Calculated properties

MACE-MPA-0 (machine-learned potential) run on InCuNO [#26] finished: volume of the unit cell (8 atoms) = 111.0 Å³
DFT (r2SCAN) run on Yb8Cl17 [#15] finished: volume of the unit cell = 2447 Å³, number of formula units Z = 4
WC run on D022 TaPd3 [I4/mmm] finished: volume of the unit cell (8 atoms) = 120.5 Å³
DFT-PBEsol run on Al4La2SrBaO12 [#139] finished: volume of the unit cell = 441.8 Å³, number of formula units Z = 2
DFT (r2SCAN) run on BaNaP3O9 [#19] finished: volume of the unit cell = 788.5 Å³, number of formula units Z = 4
r2SCAN+rVV10 run on Sn2TeSe6 [C2/m] finished: volume of the unit cell = 485.5 Å³, number of formula units Z = 2
r2SCAN+U run on Au3FeO6 [#12] finished: volume of the unit cell = 258.8 Å³, number of atoms in the cell = 20
DFT-PBEsol run on BaLaGeSn [#38] finished: volume of the unit cell = 251.2 Å³, number of atoms in the cell = 8, volume per atom = 31.40 Å³
SevenNet-l3i5 (machine-learned potential) run on Ag5Y2Si2 [#123] finished: volume of the unit cell (Z = 1) = 177.4 Å³, volume per atom = 19.71 Å³
hybrid DFT (HSE06) run on LiAlF4 [P21/c] finished: volume of the unit cell (Z = 2) = 118.7 Å³
DFT-PBEsol run on Ti2SiN [#160] finished: volume of the unit cell (hexagonal axes, Z = 3) = 144.3 Å³
DFT (r2SCAN) run on InCdSbSe [#160] finished: volume of the unit cell (hexagonal axes, Z = 3) = 386.3 Å³, volume per atom = 32.19 Å³
DFT (r2SCAN) run on Ti3Zr2S2 [#12] finished: volume of the unit cell = 229.9 Å³, number of atoms in the cell = 14
rigid-ion Morse (force field) run on Sc2MgO4 [#227] finished: volume of the unit cell (Z = 8) = 672.5 Å³
r2SCAN+rVV10 run on Ta2RbAsS2 [#194] finished: volume of the unit cell = 233.6 Å³, number of formula units Z = 2
DFT-PBEsol run on Zr6TiSc [#187] finished: volume of the unit cell = 173.9 Å³, number of formula units Z = 1, volume per atom = 21.74 Å³
DFT (r2SCAN) run on La5Rh3Al2 [I213] finished: volume of the unit cell (Z = 4) = 1009 Å³
DFT (r2SCAN) run on LaIrGe [I41md] finished: volume of the unit cell (Z = 4) = 273.5 Å³
DFT (r2SCAN) run on Cu4CsS3 [#123] finished: volume of the unit cell (Z = 1) = 151.0 Å³
r2SCAN+rVV10 run on IrGd2O5 [#12] finished: volume of the unit cell (Z = 4) = 440.0 Å³, volume per atom = 13.75 Å³
hybrid DFT (HSE06) run on ordered Ta0.25Nb0.75Mo [#47] finished: volume of the unit cell = 131.6 Å³, number of atoms in the cell = 8, volume per atom = 16.45 Å³
vdW-DF3-opt2 run on TaHf2N3 [#12] finished: volume of the unit cell (Z = 2) = 134.7 Å³
DFT (r2SCAN) run on TaRuSr2O6 [#225] finished: volume of the unit cell = 505.2 Å³, number of atoms in the cell = 40
DFT (r2SCAN) run on ZrHfCN [#51] finished: volume of the unit cell = 98.27 Å³, number of formula units Z = 2
DFT (r2SCAN) run on FeMnBaKS4 [#5] finished: volume of the unit cell = 398.7 Å³, number of formula units Z = 2
DFT-PBEsol run on Cu2Mo [#15] finished: volume of the unit cell (12 atoms) = 153.6 Å³
PET-OMAD-S (machine-learned potential) run on InGeSb [#160] finished: volume of the unit cell (hexagonal axes, Z = 6) = 462.5 Å³
DFT (r2SCAN) run on Na2Sr8Si3Bi2 [#166] finished: volume of the unit cell (hexagonal axes) = 1709 Å³, number of atoms in the cell = 45, volume per atom = 37.97 Å³
DFT (r2SCAN) run on Au4AgBa2Si3 [#115] finished: volume of the unit cell = 219.6 Å³, number of formula units Z = 1
DFT-PBEsol run on NiUSb [#194] (remark: doubtful: this method may have relaxed the cell to another structure than the given one) finished: volume of the unit cell = 109.1 Å³, number of atoms in the cell = 6, volume per atom = 18.19 Å³
HSE06+D3 run on NbBr2Cl2 [#71] finished: volume of the unit cell = 517.6 Å³, number of formula units Z = 4
DFT (r2SCAN) run on ZnFe3 [#221] finished: volume of the unit cell = 48.32 Å³, number of formula units Z = 1